Simulation summary

DFT-r2SCAN gives the 99Ru Mössbauer spectrum of Ce2Mg17Ru4 in I-42m a Ru isomer shift relative to Ru metal of -0.44 mm/s, an electric quadrupole interaction parameter eQV_zz for ruthenium of 1.22 mm/s, a ruthenium electric field gradient (V_zz) of 15.7 ×10²¹ V/m² and an asymmetry parameter η of the Ru EFG tensor of 0.08.